Calculations on AgCu (space group P63/mmc, #194) with PBEsol yield a unit cell volume of 64.19 Å³ and a number of formula units Z of 2.

With MACE-MPA-0+D3(BJ) (machine-learned potential), we obtain for Sc2InCu3O6 (space group C2/m) a cell volume V (Z = 2) of 318.2 Å³ and a volume per atom of 13.26 Å³.

Calculations on ThCr2Si2-type NpCo2Si2 with OFR2 (remark: not the ground state) yield a unit cell volume (10 atoms) of 142.3 Å³.

Calculations on Cs2FBr (space group R-3m) with SevenNet-l3i5 (machine-learned potential) yield a conventional cell volume (hexagonal axes) of 471.1 Å³ and a number of formula units Z of 3.

Calculations on HCN (hydrogen cyanide) (space group Imm2, #44) with r2SCAN+rVV10 yield a cell volume of 74.94 Å³ and a number of formula units Z of 2.

With PBE, we obtain for Mg3Au3GaSb (space group R3m, #160) a cell volume V (hexagonal axes, 24 atoms) of 499.3 Å³.

With MACE-MPA-0 (machine-learned potential), we obtain for layered alpha-lithium aluminate a volume of the unit cell (hexagonal axes) of 99.84 Å³, a number of atoms in the cell of 12 and a volume per atom of 8.320 Å³.

Calculations on Li4Pb3Ni3Nb2O16 (space group C2/m, #12) with r2SCAN+U yield a conventional cell volume of 649.0 Å³, a number of atoms in the cell of 56 and a volume per atom of 11.59 Å³.

Calculations on C7H9NO (space group Pc, #7) with r2SCAN+rVV10 yield a conventional cell volume (36 atoms) of 303.5 Å³.

With r2SCAN+rVV10, we obtain for Ce3GaBr3 (space group Pm-3m, #221) a unit-cell volume (Z = 1) of 220.8 Å³.

With LDA, we obtain for HgSnSeTe (space group Amm2) a conventional cell volume (8 atoms) of 214.4 Å³.

Calculations on AlGa3S4Br4 (space group Cm, #8) with r2SCAN+D3(BJ) yield a unit cell volume of 613.6 Å³, a number of atoms in the cell of 24 and a volume per atom of 25.57 Å³.